Simulation summary

According to PET-OMAD-S (machine-learned potential), AlGa5P6 (Cm) (biaxial ε_∥ = +2%, (100) plane) has a volume of 20.8 Å³ per atom.